Simulation summary

Formula  Space group  Method  Unit-cell volume (Z = 2) [Å³]
YAuGe  P63mc  DFT (PBE)  127.2